DFT results

Formula; Symmetry; Method; Remark; Result
Si (silicon); C2/m; r2SCAN; -; unit-cell volume (16 atoms) 336.2 Å³
K₂Au₃In intermetallic; Pmma; r2SCAN; -; "unit-cell volume 331.1 Å³; number of atoms in the cell 12"
RuCu2; Fm-3m; PBE; -; unit-cell volume (12 atoms) 189.8 Å³
CrMn₂Fe intermetallic; Fm3̄m; r2SCAN; doubtful; "unit-cell volume 200.8 Å³; number of atoms in the cell 16"
LiNbIrAl intermetallic; F4̄3m; PBEsol; -; "unit-cell volume 228.3 Å³; number of formula units Z 4"
indium gallium oxide InGaO₃; Cm; PET-OMAD-S (machine-learned potential); -; unit-cell volume (Z = 4) 239.8 Å³
sodium osmium oxide NaOsO₃; R3̄; r2SCAN; -; "unit-cell volume (hexagonal axes) 375.6 Å³; number of formula units Z 6"
cobalt gallium carbide Co₃GaC; Pm3̄m; r2SCAN; -; "unit-cell volume (Z = 1) 51.80 Å³; volume per atom 10.36 Å³"
ordered Sc₀.₅In₀.₅N; P4/mmm; LDA; -; unit-cell volume (4 atoms) 46.17 Å³
AgAlSeS; Pna21; r²SCAN+rVV10; -; "unit-cell volume (Z = 4) 362.2 Å³; volume per atom 22.64 Å³"
iridium nickel silicide IrNiSi; F4̄3m; r2SCAN; -; unit-cell volume (Z = 4) 166.9 Å³
pseudobrookite-type Sc₂TiO₅; -; r2SCAN; -; "unit-cell volume 399.6 Å³; number of formula units Z 4; volume per atom 12.49 Å³"
In2AlPBi2; I-4m2; PET-OMAD-S (machine-learned potential); -; "unit-cell volume (12 atoms) 376.1 Å³; volume per atom 31.35 Å³"
MoOsBe intermetallic; Ima2; r2SCAN; -; "unit-cell volume 146.9 Å³; number of atoms in the cell 12"
TiPdPtAu; I-4m2; EAM (force field); -; unit-cell volume (8 atoms) 129.1 Å³
In2NbPO8; Amm2; r2SCAN; -; "unit-cell volume 320.7 Å³; number of atoms in the cell 24"
spinel cadmium aluminate; -; LDA; -; "unit-cell volume 576.9 Å³; number of atoms in the cell 56"
Bi₂In₂Te₃S₃; Pm; PET-MAD-S 1.6+D3(BJ) (machine-learned potential); -; "unit-cell volume 285.8 Å³; number of atoms in the cell 10"
pyrite-type MgSe₂; -; r2SCAN; -; unit-cell volume (Z = 4) 270.2 Å³
thallium manganese neptunium sulfide Tl₂MnNp₂S₆; C2/m; r²SCAN+rVV10; -; "unit-cell volume 590.9 Å³; number of atoms in the cell 22"
Zr₆PtPd intermetallic; Pm3̄; TM; -; "unit-cell volume 160.2 Å³; number of atoms in the cell 8; volume per atom 20.03 Å³"
Ti2CuB2; Cmmm; HISS+SOC; -; "unit-cell volume 106.3 Å³; number of formula units Z 2"
LaSF; P63/mmc; r²SCAN-L; -; "unit-cell volume 116.3 Å³; number of formula units Z 2; volume per atom 19.39 Å³"
titanium niobium silicide TiNbSi₄; Amm2; PBEsol; -; "unit-cell volume (12 atoms) 171.2 Å³; volume per atom 14.27 Å³"
ordered Mg₀.₅Hg₀.₅Te; Pmn2₁; TPSS; -; "unit-cell volume 260.6 Å³; number of atoms in the cell 8"
Hf₂Pd₃Ag intermetallic; P4mm; PET-OMat-S (machine-learned potential); -; "unit-cell volume (6 atoms) 105.1 Å³; volume per atom 17.52 Å³"
Li2SeO; P63mc; PBE; -; unit-cell volume (Z = 2) 112.5 Å³
CoAuCu₂Sn₄ intermetallic; P3m1; PBEsol; -; unit-cell volume (8 atoms) 149.6 Å³
HfTiTaFe intermetallic; Fmmm; MACE-MPA-0 (machine-learned potential); -; "unit-cell volume (Z = 8) 533.5 Å³; volume per atom 16.67 Å³"
Ti₂Mo₂SSe₇; P3m1; rev-vdW-DF2; -; "unit-cell volume 249.5 Å³; number of formula units Z 1"
MoReS₂Te₂; Imm2; PET-OMAD-S (machine-learned potential); -; "unit-cell volume 513.3 Å³; number of formula units Z 4; volume per atom 21.39 Å³"
Al₂SiC₃; P6₃mc; PBE; -; "unit-cell volume 130.1 Å³; number of atoms in the cell 12"